Simulation summary

R-3c Ga2O3(0001) on 1L-MoSe2 by r²SCAN+rVV10 (remark: this method missed its lab check) → static relative permittivity of the film normal to the interface 17.8